Simulation summary

C$_8$H$_{12}$MgN$_2$O$_8$ (P2$_1$/c, monoclinic); r2SCAN+rVV10; electron effective mass along the b axis: 3.1 m₀; electron mass 4° off the c-axis: 4.0 m₀; m$_e$* (4° from a*): 23 m₀